DFT results

Crystal	Symmetry	System	Method	Remark	Result
trigonal Hf2SnSe6	P-3m1	biaxially strained by +1.5% in the (0001) plane, cell otherwise fixed	rSCAN	-	calculated smallest direct gap 1.470 eV
monoclinic HgS2O7	P2_1/c	-	DFT-r2SCAN	-	volume 14.1 Å³ per atom
Ru2Ga2Ge6Te3	P-6m2	-	DFT-HSE06	-	calculated band gap 0.00 eV
L21 TmPd2Sn	-	-	DFT-r2SCAN	-	shear modulus 31.3 GPa; Young's modulus 86.6 GPa; Poisson ratio 0.39; density 11.1 g/cm³; hydrostatic bulk modulus 126 GPa; universal anisotropy index 0.32
triclinic ordered Lu2Se2.5S0.5	P-1	-	DFT-PBEsol	-	transverse speed of sound in a polycrystal 2.154 km/s; elastic Debye temperature 241.9 K
trigonal LaMgAu2Ga2	P-3m1	-	DFT-r2SCAN	-	states at Fermi level with spin-orbit coupling 0.46 per eV per atom
cubic La6FeSn2	Fm-3m	-	DFT-r2SCAN	-	plasma frequency 2.94 eV; rms Fermi velocity 3.91 ×10⁵ m/s; resistivity times mean free path 22.9 ×10⁻¹⁶ Ω m²
C4H9Cl2N3Pt	C2/c	-	r²SCAN+rVV10	-	nearest neighbours (N–H) 1.02 Å; nearest neighbours (C–H) 1.09 Å; nearest neighbours (C–N) 1.29 Å; nearest neighbours (Pt–N) 1.96 Å; nearest neighbours (H–Cl) 2.21 Å; nearest neighbours (Pt–Cl) 2.33 Å
Nb2Fe5SiB2	P4/mbm	-	DFT-r2SCAN	-	electrons per atom (filled shells, B 2p) 2.7; band centre from the Fermi level (filled shells, B 2p) -4.38 eV
tetragonal SrAg2Ga2	I4/mmm	-	DFT-r2SCAN	-	interband ε2 (3 eV) 2.9; interband ε2 (5 eV) 4.0
trigonal MgZn2O3	P3m1	(0001)-plane biaxial strain: +4.5%	DFT-PBEsol	without LO-TO splitting	top optical phonon 551 cm⁻¹
Na2In2SiS6	Cc	-	DFT-r2SCAN	-	electron Frohlich coupling 1.53; electron polaron binding 47 meV; electron polaron mass 0.53 m_e; mean longitudinal polar phonon 30 meV
tetragonal silver aluminum selenide (AgAlSe2)	P-4m2	CB electrons	HSE06+SOC	-	highest power factor over relaxation time (300 K) 1.7 ×10¹⁰ W/(m K² s); highest power factor over relaxation time (600 K) 4.6 ×10¹⁰ W/(m K² s); highest power factor over relaxation time (900 K) 8.1 ×10¹⁰ W/(m K² s)
trigonal ordered Mg0.5Zn0.5O	P-3m1	pressurized to 20 GPa	vdW-DF-cx	-	volume 8.8 Å³ per atom
VNbO5	C2/c	randomly substituted solid solution	DFT-r2SCAN	-	mixing energy 14.6 meV/atom; interaction parameter 0.205 eV per shared site; density 4.75 g/cm³; volume above Vegard's law 0.7 %
cubic Li3Ga	Fm-3m	(110)-plane biaxial strain: -2.4%	MVS	-	calculated band gap 0.00 eV